Calculated properties

formula, symmetry, case, method, elastic constant C11 [GPa], elastic constant C12 [GPa], elastic constant C13 [GPa], elastic constant C33 [GPa], elastic constant C44 [GPa]
NaNCO, R3m, at 4 GPa, PBEsol, 54.62, 30.22, 42.50, 143.2, -15.10